DFT results

When Ta2NbAsSb2 (Amm2) is calculated with DFT-HSE06, the formation enthalpy is -0.3 eV per atom.

When Hf2ZrFe4As4 (Pm) is calculated with DFT-r2SCAN, the formation enthalpy is -0.6 eV per atom.

When Rh2Si3Bi (Pm) is calculated with DFT-r2SCAN, the formation enthalpy is -0.5 eV per atom.

We ran LAK on L12 Pd3Sn (Pm-3m) (remark: doubtful: it includes the strain energy of another functional's geometry) and found that its formation enthalpy is -0.4 eV per atom.

We ran r²SCAN+U+rVV10 on CrCl3 (C2/m) and found that its formation enthalpy is -1.4 eV per atom. Measurements on it find a formation enthalpy of -570.3 kJ/mol (monoclinic, 298 K).

When MgCd4S5 (Imm2) is calculated with BEEF-vdW, the formation enthalpy is -0.9 eV per atom.

When Ga5BAs6 (Pmm2) is calculated with DFT-r2SCAN, the formation enthalpy is -0.3 eV per atom.

We ran DFT-PBEsol on CaNi2Ge2 (I4/mmm) and found that its formation enthalpy is -0.6 eV per atom.